Simulation summary

r²SCAN gives Ti4V2O9 (Cc) a Curie Weiss temperature of -466 K.

LAK predicts that YCuAl5 (P4/mmm) has a density of states within about 0.2 eV of the Fermi level of 0.269 states/eV per atom.

r²SCAN gives Sr3SiO4S (Pnma) a density of 3.83 g/cm³ and a cohesive energy of 5.66 eV/atom.

LDA predicts that CsLu7S11 (Cmce) has an energy of formation of -2.07 eV per atom.

PET-OMat-S (machine-learned potential) gives Ag2CdSnSe2Te2 (Ama2) a shear modulus (Hill average) of 7.78 GPa, a Young's modulus (Hill average) of 21.74 GPa, a highest zone-centre vibration of the computed cell of 185.1 cm⁻¹, an energy relative to the Fmm2 order of 54.00 meV/atom, a Poisson's ratio (Hill average) of 0.398 and a longitudinal speed of sound in a polycrystal of 2.876 km/s.

r2SCAN+rVV10 with HSE06 band edges gives F-43m GaP(110) on Pmc21 AlInN2(100) [wurtzite (11-20)] a valence offset (film less substrate) of 0.64 eV and a conduction offset (film less substrate) of 0.34 eV.

r²SCAN gives Fe3RuRh12 (P4/mmm) a magnetisation of 0.21 T and a spin polarisation at Fermi level of -1 %.

r²SCAN gives LaPt2Au3 (P6/mmm) a calculated band gap of 0.00 eV.

r²SCAN predicts that a (103)-oriented surface of Y5SiSe4 (Immm) has a work function of 2.97 eV.

GGA-PBEsol gives ScAlBr6 (Fm-3m) (on the lattice of ScGaBr6) (remark: doubtful) a hole mass (harmonic mean over directions) of 1.011 m_e.

HSE06+SOC predicts that p-type transport in Na8CeSi6O18 (R-3m) (remark: The holes are so heavy that they may hop rather than move in bands, which the calculation assumes) has a Seebeck coefficient at 300 K (doping 1e+18 per cm³) of 744 μV/K, a Seebeck coefficient at 300 K (doping 1e+19 per cm³) of 546 μV/K, a Seebeck coefficient at 300 K (doping 1e+20 per cm³) of 348 μV/K and a Seebeck coefficient at 300 K (doping 1e+21 per cm³) of 155 μV/K.

r2SCAN+U gives NaCo2Mo2O10H3 (C2/m) a distance to the next valence band of its spin of 0.02 eV.

r2SCAN+rVV10 gives Tl3Hg2PaSe6 (C2/m) a nearest neighbours (Hg–Se) of 2.53 Å, a nearest neighbours (Pa–Se) of 2.69 Å and a nearest neighbours (Tl–Se) of 3.11 Å.

r²SCAN predicts that Mg2AgIn (P4/mmm) has a unscreened plasma energy of free electrons of 8.05 eV, a least unscreened plasma energy over polarisations of 7.96 eV, a lowest plasmon of 10.76 eV, a plasmonic quality −ε1/ε2 at 633 nm of 1.4, a sunlight absorbed by an opaque piece of 15 % and a daylight through a 10 nm film of 20 %.

HSE06+SOC predicts that n-type carriers in potassium strontium carbonate fluoride (KSr(CO3)F) (P-6m2) has a Seebeck coefficient at 300 K (doping 1e+18 per cm³) of -430 μV/K, a Seebeck coefficient at 300 K (doping 1e+19 per cm³) of -237 μV/K and a Seebeck coefficient at 300 K (doping 1e+20 per cm³) of -82 μV/K.

r2SCAN+rVV10 predicts that KPaPd2Sb2 (P-3m1) has a quadrupole coupling size (Pd) of 162 MHz, a highest NQR line (Pd) of 48.5 MHz, a field gradient Vzz (Sb) of -9.38 ×10²¹ V/m², a field gradient's asymmetry (Sb) of 0.00, a quadrupole coupling size (Sb) of 123 MHz and a highest NQR line (Sb) of 37.0 MHz.